Calculated properties

Formula  Symmetry  Method  Result
SrCaBi  P4/nmm  r2SCAN+rVV10  unscreened free-electron (Drude) plasma energy 1.35 eV; smallest eigenvalue of the unscreened plasma frequency tensor 1.14 eV; lowest bulk plasmon energy 11.32 eV; onset of interband transitions 0.65 eV; solar absorptance of an opaque sample 66 %; VLT (10 nm film) 48 %
Ba6PtAu5  Cmmm  DFT (r2SCAN)  unscreened free-electron (Drude) plasma energy 4.63 eV; smallest eigenvalue of the unscreened plasma frequency tensor 4.42 eV; lowest bulk plasmon energy 8.96 eV; solar absorptance of an opaque sample 50 %; VLT (10 nm film) 52 %; width of the hyperbolic frequency range 0.00 eV
Zr5Ir6Zn  Immm  DFT (r2SCAN)  unscreened free-electron (Drude) plasma energy 4.27 eV; smallest eigenvalue of the unscreened plasma frequency tensor 3.17 eV; lowest bulk plasmon energy 14.04 eV; solar absorptance of an opaque sample 42 %; VLT (10 nm film) 21 %; width of the hyperbolic frequency range 0.00 eV
LaPtP  P-6m2  DFT (r2SCAN)  unscreened free-electron (Drude) plasma energy 2.56 eV; smallest eigenvalue of the unscreened plasma frequency tensor 2.15 eV; lowest bulk plasmon energy 14.63 eV; solar absorptance of an opaque sample 57 %; VLT (10 nm film) 35 %; width of the hyperbolic frequency range 0.00 eV
Ti2MoCu  P4/mmm  DFT (r2SCAN)  unscreened free-electron (Drude) plasma energy 4.75 eV; smallest eigenvalue of the unscreened plasma frequency tensor 4.61 eV; lowest bulk plasmon energy 13.67 eV; solar absorptance of an opaque sample 40 %; VLT (10 nm film) 16 %; width of the hyperbolic frequency range 0.00 eV
BaCuMg2S4  Cmcm  DFT (r2SCAN)  unscreened free-electron (Drude) plasma energy 1.75 eV; smallest eigenvalue of the unscreened plasma frequency tensor 0.82 eV; lowest bulk plasmon energy 14.32 eV; solar absorptance of an opaque sample 79 %; VLT (10 nm film) 89 %; width of the hyperbolic frequency range 0.06 eV
La3O4Te  P4/mmm  DFT (r2SCAN)  unscreened free-electron (Drude) plasma energy 2.55 eV; smallest eigenvalue of the unscreened plasma frequency tensor 0.12 eV; lowest bulk plasmon energy 1.84 eV; extent of the optically clear region above the plasmon energy 2.79 eV; solar absorptance of an opaque sample 70 %; VLT (10 nm film) 96 %
TiFe2Co5  I4/mmm  DFT (r2SCAN)  unscreened free-electron (Drude) plasma energy 4.23 eV; smallest eigenvalue of the unscreened plasma frequency tensor 3.51 eV; lowest bulk plasmon energy 15.26 eV; solar absorptance of an opaque sample 41 %; VLT (10 nm film) 15 %; width of the hyperbolic frequency range 0.00 eV
Y3Pd20P6  Fm-3m  DFT (r2SCAN)  unscreened free-electron (Drude) plasma energy 2.82 eV; LSPR quality factor −ε′/ε″ (λ = 633 nm) 0.13; solar absorptance of an opaque sample 45 %; VLT (10 nm film) 35 %; mean interband ε″ (800–2500 nm) 36
Y4InGe3  Pmm2  DFT (r2SCAN)  unscreened free-electron (Drude) plasma energy 3.41 eV; smallest eigenvalue of the unscreened plasma frequency tensor 1.93 eV; lowest bulk plasmon energy 14.17 eV; solar absorptance of an opaque sample 53 %; VLT (10 nm film) 30 %; width of the hyperbolic frequency range 0.00 eV
VFe2Ru  F-43m  DFT (r2SCAN)  unscreened free-electron (Drude) plasma energy 3.25 eV; lowest bulk plasmon energy 9.79 eV; solar absorptance of an opaque sample 38 %; VLT (10 nm film) 13 %; mean interband ε″ (800–2500 nm) 52
Rh2Ta9S6  P-62m  DFT (r2SCAN)  unscreened free-electron (Drude) plasma energy 1.92 eV; smallest eigenvalue of the unscreened plasma frequency tensor 1.17 eV; lowest bulk plasmon energy 21.56 eV; solar absorptance of an opaque sample 49 %; VLT (10 nm film) 25 %; width of the hyperbolic frequency range 0.00 eV
BaSrPdAu  Amm2  DFT (r2SCAN)  unscreened free-electron (Drude) plasma energy 3.58 eV; smallest eigenvalue of the unscreened plasma frequency tensor 3.17 eV; lowest bulk plasmon energy 8.08 eV; LSPR quality factor −ε′/ε″ (λ = 633 nm) 0.25; solar absorptance of an opaque sample 51 %; VLT (10 nm film) 40 %
LaCuZnAl2  Imm2  DFT (r2SCAN)  unscreened free-electron (Drude) plasma energy 4.89 eV; smallest eigenvalue of the unscreened plasma frequency tensor 4.74 eV; lowest bulk plasmon energy 12.99 eV; LSPR quality factor −ε′/ε″ (λ = 633 nm) 0.05; solar absorptance of an opaque sample 40 %; VLT (10 nm film) 23 %
ZrIrSn  P-62m  DFT (r2SCAN)  unscreened free-electron (Drude) plasma energy 2.82 eV; smallest eigenvalue of the unscreened plasma frequency tensor 0.81 eV; lowest bulk plasmon energy 17.27 eV; solar absorptance of an opaque sample 49 %; VLT (10 nm film) 19 %; width of the hyperbolic frequency range 0.45 eV
HfAu6Zn5  P2/m  DFT (r2SCAN)  unscreened free-electron (Drude) plasma energy 5.51 eV; smallest eigenvalue of the unscreened plasma frequency tensor 4.32 eV; lowest bulk plasmon energy 11.99 eV; LSPR quality factor −ε′/ε″ (λ = 633 nm) 0.62; solar absorptance of an opaque sample 27 %; VLT (10 nm film) 19 %